DFT results

Ga2SrAs2O7 (R32, no. 155); DFT (r2SCAN); calculated E_gap: 4.50 eV